Calculated properties

ScYCTe (P-6m2)
functional: PET-OMAD-S (machine-learned potential)
volume of the unit cell (Z = 2): 156.7 Å³